At the HSE06 with spin-orbit coupling level, HfTe<sub>4</sub> (space group P2<sub>1</sub>/m, no. 11) shows an energy gap E<sub>g</sub> from HSE06 with spin-orbit interaction of 0.32 eV, an E<sub>inv</sub> (HSE06, negative for inverted bands) of 0.40 eV and a topologically nontrivial band gap calculated with HSE06 of 0.00 eV.